{"compound": "BaTeS3", "space_group": "Pnma, no. 62", "system": "Sb substitutional on Te", "method": "HSE06", "remark": "further charges may be stable", "transition level above valence band (+1/-1) [eV]": 0.95, "transition level below conduction band (+1/-1) [eV]": 1.73}
{"compound": "CsLiSO4", "space_group": "Pnma", "system": "interstitial H", "method": "DD-RSH-CAM", "remark": "The perfect crystal gains by a distortion that a defect or a carrier set off in another calculation, so it is probably unstable at 0 K, and these numbers are for the undistorted form", "transition level above valence band (+1/-1) [eV]": 6.77, "transition level below conduction band (+1/-1) [eV]": 3.45}
{"compound": "Bi2Ti2O7", "space_group": "C2/m", "system": "O vacancy, site 8j at 0.23 0.33 0.74", "method": "HSE06", "transition level above valence band (+2/0) [eV]": 3.06, "transition level below conduction band (+2/0) [eV]": 0.80, "transition level above valence band (0/-1) [eV]": 3.36, "transition level below conduction band (0/-1) [eV]": 0.50, "transition level above valence band (-1/-2) [eV]": 3.70, "transition level below conduction band (-1/-2) [eV]": 0.15}
{"compound": "BaSb2O6", "space_group": "P-31m, no. 162", "system": "Sb self-interstitial", "method": "HSE06", "remark": "further charges may be stable", "transition level above valence band (+5/+3) [eV]": 1.86, "transition level below conduction band (+5/+3) [eV]": 2.97, "transition level above valence band (+3/+2) [eV]": 2.97, "transition level below conduction band (+3/+2) [eV]": 1.86, "transition level above valence band (+2/+1) [eV]": 3.14, "transition level below conduction band (+2/+1) [eV]": 1.69}
{"compound": "Cu2MgSiS4", "space_group": "Pmn21", "system": "Er on Cu's site", "method": "r2SCAN with HSE06 band edges", "remark": "4f levels left out", "transition level above valence band (+2/0) [eV]": 1.72, "transition level below conduction band (+2/0) [eV]": 1.35, "transition level above valence band (0/-2) [eV]": 2.60, "transition level below conduction band (0/-2) [eV]": 0.47}
{"compound": "Ba2Y(CO3)2F3", "space_group": "Pbcn, no. 60", "system": "F vacancy, site 4c at 0 0.1 0.25", "method": "DD-RSH-CAM", "remark": "further charges may be stable", "transition level above valence band (+1/0) [eV]": 7.28, "transition level below conduction band (+1/0) [eV]": 2.84, "transition level above valence band (0/-1) [eV]": 8.28, "transition level below conduction band (0/-1) [eV]": 1.84}
{"compound": "Na4AgF5", "space_group": "Immm", "system": "interstitial Na", "method": "HSE06", "remark": "further charges may be stable", "transition level above valence band (+1/0) [eV]": 2.97, "transition level below conduction band (+1/0) [eV]": 0.71}
{"compound": "α-quartz SiO2", "space_group": "P3221, no. 154", "system": "interstitial H atom", "method": "HSE06", "transition level above valence band (+1/-1) [eV]": 5.08, "transition level below conduction band (+1/-1) [eV]": 2.73}